| formula | symmetry | case | functional | valence-band DOS effective mass m$_{d}$* from HSE06 [m_0] |
|---|---|---|---|---|
| CuHgInTe$_{3}$ | Cc | carriers: holes | HSE06 with spin-orbit coupling where it matters, at 300 K | 0.38 |
| Al$_{2}$SbAs | I-42d | - | HSE06 with spin-orbit coupling where it matters, at 300 K | 0.53 |